First-principles data

Zn2Sn2AsBi2Sb (P1)
functional: PBEsol
unit cell volume: 246.4 Å³
number of formula units Z: 1

cubic Ca1 Cd3 O4 (Pm-3m)
functional: HSE06
unit cell volume (8 atoms): 105.4 Å³

monoclinic Cd4 Hg1 Se4 Te4 Zn3 (Cm)
functional: Stillinger-Weber (force field)
volume of the conventional unit cell: 911.9 Å³
number of formula units Z: 2

trigonal Hg1 Se2 Zn1 (P3m1)
functional: PBE
cell volume: 108.0 Å³
number of atoms in the cell: 4

tetragonal Ag1 Ga7 Sr2 (P-4m2)
functional: r2SCAN
unit-cell volume: 210.4 Å³
number of atoms in the cell: 10

rhombohedral Si5 Zn3 (R-3m)
functional: PBEsol
unit cell volume (hexagonal axes): 373.0 Å³
number of atoms in the cell: 24

orthorhombic Ni1 Si3 Sr1 (Fmm2)
functional: PBEsol
cell volume V (20 atoms): 333.2 Å³

orthorhombic Co2 Nb1 Zr2 (Immm)
functional: PBEsol
unit cell volume (10 atoms): 164.3 Å³